{"formula": "Bi₂Sb₂Se₃Te₃", "sg": "C2/m", "case": "neutral antimony vacancy, relative to the pure elements, supercell of 30 atoms", "xc": "r2SCAN+D3(BJ)", "remark": "doubtful", "energy of formation [eV]": 2.2}
{"formula": "Fr₂RbFeF₆ (francium rubidium iron fluoride)", "sg": "Fm3̄m", "xc": "r2SCAN+U", "saturation magnetization [T]": 0.29}